DFT results

When SnZn<sub>8</sub>Mg<sub>15</sub>Se<sub>16</sub>S<sub>8</sub> (P1, No. 1) is calculated with r2SCANh, the volume of the unit cell (48 atoms) is 1159 Å³. When Sc2InAl2N5 (Cm) is calculated with DFT-PBE, the volume of the unit cell is 214.4 Å³, the number of formula units Z is 2 and the volume per atom is 10.72 Å³. We ran DFT-HSE06 on V<sub>2</sub>HfC<sub>2</sub> (Immm, No. 71) and found that its volume of the unit cell (10 atoms) is 118.6 Å³ and its volume per atom is 11.86 Å³. When Hg<sub>4</sub>MgO<sub>5</sub> (R3m, No. 160) is calculated with MACE-MPA-0 (machine-learned potential), the volume of the unit cell (hexagonal axes) is 514.9 Å³ and the number of formula units Z is 3. When SrLi<sub>2</sub>O<sub>2</sub> (P-3m1, No. 164) is calculated with DFT-r2SCAN, the volume of the unit cell (5 atoms) is 59.80 Å³ and the volume per atom is 11.96 Å³. When LiSrN (P42/mmc) is calculated with DFT-PBEsol, the volume of the unit cell is 107.2 Å³ and the number of formula units Z is 2. When Ru<sub>3</sub>Ta<sub>2</sub>La (P4/mmm, No. 123) is calculated with DFT-PBEsol, the volume of the unit cell is 104.9 Å³ and the number of formula units Z is 1. When Pt<sub>6</sub>CrSb (P4/mmm, No. 123) is calculated with MACE-MPA-0 (machine-learned potential), the volume of the unit cell (8 atoms) is 128.6 Å³ and the volume per atom is 16.07 Å³. We ran DFT-PBEsol on MnS (I-4m2) and found that its volume of the unit cell (4 atoms) is 77.14 Å³ and its volume per atom is 19.28 Å³. We ran DFT-HSE06 on K5AuSb2 (R-3m) and found that its volume of the unit cell (hexagonal axes, Z = 3) is 895.5 Å³. We ran TPSS on hexagonal perovskite barium nickelate and found that its volume of the unit cell is 133.1 Å³, its number of atoms in the cell is 10 and its volume per atom is 13.31 Å³. We ran DFT-r2SCAN on Al<sub>2</sub>NiMn<sub>2</sub>B<sub>2</sub> (P2/m, No. 10) and found that its volume of the unit cell (Z = 2) is 143.4 Å³. When VLi<sub>4</sub>O<sub>4</sub> (Cmcm, No. 63) is calculated with PBE+U, the volume of the unit cell is 363.2 Å³, the number of atoms in the cell is 36 and the volume per atom is 10.09 Å³. When Sr2MgSe3 (Immm) is calculated with DFT-r2SCAN, the volume of the unit cell (Z = 2) is 329.8 Å³ and the volume per atom is 27.48 Å³. When Ga<sub>6</sub>AgBa (P4/mmm, No. 123) is calculated with DFT-r2SCAN, the volume of the unit cell is 168.4 Å³ and the number of atoms in the cell is 8. When Pr2Ru3Ge5 (P4/mnc) is calculated with DFT-r2SCAN, the volume of the unit cell (Z = 4) is 726.8 Å³ and the volume per atom is 18.17 Å³.